Task: estimate the r2SCAN + spin-orbit coupling result for holes in Zr3O3N2 [Cmcm].
Answer: max. power factor/τ (T = 300 K) 30 ×10¹⁰ W/(m K² s), max. power factor/τ (T = 600 K) 60 ×10¹⁰ W/(m K² s) and max. power factor/τ (T = 900 K) 72 ×10¹⁰ W/(m K² s)

Task: estimate the r2SCAN + spin-orbit coupling result for n-type carriers in BiCsO2 [C2/c].
Answer: maximum S²σ/τ at 300 K for abs(S) ≥ 100 μV/K 9.8 ×10¹⁰ W/(m K² s)

Q: What does r2SCAN + spin-orbit coupling give for n-type carriers in AlGaCu2S4 [I-4]?
A: The maximum S²σ/τ at 300 K for abs(S) ≥ 100 μV/K is 1.9 ×10¹⁰ W/(m K² s) and the maximum S²σ/τ at 600 K for abs(S) ≥ 100 μV/K is 5.2 ×10¹⁰ W/(m K² s).

Q: What does r2SCAN + spin-orbit coupling give for hole-type charge carriers in Cu2CaO2 [I41/amd]?
A: The max. power factor/τ (T = 300 K) is 9.5 ×10¹⁰ W/(m K² s), the max. power factor/τ (T = 600 K) is 15 ×10¹⁰ W/(m K² s) and the max. power factor/τ (T = 900 K) is 15 ×10¹⁰ W/(m K² s).

Task: estimate the HSE06 + spin-orbit coupling result for hole-type charge carriers in potassium pentafluoroantimonate(III) [Cmcm] (remark: The holes are so heavy that they may hop rather than move in bands, which the calculation assumes).
Answer: max. power factor/τ (T = 300 K) 8.2 ×10¹⁰ W/(m K² s), max. power factor/τ (T = 600 K) 11 ×10¹⁰ W/(m K² s) and max. power factor/τ (T = 900 K) 11 ×10¹⁰ W/(m K² s)

Task: estimate the HSE06 + spin-orbit coupling result for electrons in ZnSnF4 [P-1].
Answer: max. power factor/τ (T = 300 K) 7.5 ×10¹⁰ W/(m K² s), max. power factor/τ (T = 600 K) 21 ×10¹⁰ W/(m K² s) and max. power factor/τ (T = 900 K) 36 ×10¹⁰ W/(m K² s)

Q: What does HSE06 + spin-orbit coupling give for n-type carriers in pyrochlore Pt2Y2O7?
A: The max. power factor/τ (T = 300 K) is 7.9 ×10¹⁰ W/(m K² s), the max. power factor/τ (T = 600 K) is 20 ×10¹⁰ W/(m K² s) and the max. power factor/τ (T = 900 K) is 31 ×10¹⁰ W/(m K² s).

Q: What does r2SCAN + spin-orbit coupling give for hole-type charge carriers in Er2O2CN2 [P-3m1]?
A: The max. power factor/τ (T = 300 K) is 16 ×10¹⁰ W/(m K² s), the max. power factor/τ (T = 600 K) is 37 ×10¹⁰ W/(m K² s) and the max. power factor/τ (T = 900 K) is 52 ×10¹⁰ W/(m K² s).

Q: What does r2SCAN + spin-orbit coupling give for electrons in PrAuSn [P63mc] (remark: The undoped crystal's own electrons and holes change the coefficient by 10 μV/K or more up to 10²¹ per cm³ at 300 K, up to 10²¹ at 600 K and up to 10²¹ at 900 K, and the second set's often at heavier doping and lower temperature too. Those values hang on the overlap, and on giving electrons and holes the same relaxation time. r2SCAN can close a real gap. In the DFT code and without spin-orbit coupling, HSE06 gives these bands no gap)?
A: The max. power factor/τ (T = 300 K) is 11 ×10¹⁰ W/(m K² s), the max. power factor/τ (T = 600 K) is 20 ×10¹⁰ W/(m K² s) and the max. power factor/τ (T = 900 K) is 22 ×10¹⁰ W/(m K² s).

Task: estimate the r2SCAN + spin-orbit coupling result for hole-type charge carriers in rock-salt tin telluride [Fm-3m] (remark: The undoped crystal's own electrons and holes change the coefficient by 10 μV/K or more up to 10¹⁸ per cm³ at 300 K, up to 10¹⁹ at 600 K and up to 10²⁰ at 900 K, and the second set's often at heavier doping and lower temperature too. Those values hang on the gap, and on giving electrons and holes the same relaxation time. r2SCAN usually makes a gap too narrow. HSE06 gives these bands a gap of 0.06 eV).
Answer: max. power factor/τ (T = 300 K) 50 ×10¹⁰ W/(m K² s), max. power factor/τ (T = 600 K) 110 ×10¹⁰ W/(m K² s) and max. power factor/τ (T = 900 K) 170 ×10¹⁰ W/(m K² s)

Task: estimate the r2SCAN + spin-orbit coupling result for hole-type charge carriers in Sn2HgMgP4 [I-4] (remark: The undoped crystal's own electrons and holes change the coefficient by 10 μV/K or more up to 10¹⁸ per cm³ at 900 K, and the second set's often at heavier doping and lower temperature too. Those values hang on the gap, and on giving electrons and holes the same relaxation time. r2SCAN usually makes a gap too narrow. HSE06 gives these bands a gap of 1.33 eV).
Answer: max. power factor/τ (T = 300 K) 16 ×10¹⁰ W/(m K² s), max. power factor/τ (T = 600 K) 45 ×10¹⁰ W/(m K² s) and max. power factor/τ (T = 900 K) 75 ×10¹⁰ W/(m K² s)

Task: estimate the HSE06 + spin-orbit coupling result for hole-type charge carriers in ZrCu2TeS2 [C2/m].
Answer: max. power factor/τ (T = 300 K) 6.5 ×10¹⁰ W/(m K² s), max. power factor/τ (T = 600 K) 13 ×10¹⁰ W/(m K² s) and max. power factor/τ (T = 900 K) 18 ×10¹⁰ W/(m K² s)

Q: What does r2SCAN + spin-orbit coupling give for hole-type charge carriers in ordered Mg0.75Hg0.25Se [Pmn21]?
A: The max. power factor/τ (T = 300 K) is 7.6 ×10¹⁰ W/(m K² s), the max. power factor/τ (T = 600 K) is 19 ×10¹⁰ W/(m K² s) and the max. power factor/τ (T = 900 K) is 28 ×10¹⁰ W/(m K² s).

Q: What does HSE06 + spin-orbit coupling give for n-type carriers in AuRbO2 [Cmcm]?
A: The max. power factor/τ (T = 300 K) is 14 ×10¹⁰ W/(m K² s), the max. power factor/τ (T = 600 K) is 39 ×10¹⁰ W/(m K² s) and the max. power factor/τ (T = 900 K) is 53 ×10¹⁰ W/(m K² s).

Task: estimate the r2SCAN + spin-orbit coupling result for n-type carriers in RhAgS2 [R-3m] (remark: The undoped crystal's own electrons and holes change the coefficient by 10 μV/K or more up to 10¹⁸ per cm³ at 900 K, and the second set's often at heavier doping and lower temperature too. Those values hang on the gap, and on giving electrons and holes the same relaxation time. r2SCAN usually makes a gap too narrow. HSE06 gives these bands a gap of 1.64 eV).
Answer: max. power factor/τ (T = 300 K) 15 ×10¹⁰ W/(m K² s), max. power factor/τ (T = 600 K) 42 ×10¹⁰ W/(m K² s) and max. power factor/τ (T = 900 K) 83 ×10¹⁰ W/(m K² s)

Q: What does r2SCAN + spin-orbit coupling give for electrons in Al4Sb3As [P-43m]?
A: The maximum S²σ/τ at 300 K for abs(S) ≥ 100 μV/K is 2.0 ×10¹⁰ W/(m K² s) and the maximum S²σ/τ at 600 K for abs(S) ≥ 100 μV/K is 27 ×10¹⁰ W/(m K² s).